Calculated properties

[r2SCAN+SOC] Ba4ZnCd3Sn4 [Imm2] (remark: doubtful: it includes the strain energy of another functional's geometry): energy of mixing from BaZnSn and BaCdSn in the P63/mmc structure = 5.715 meV/atom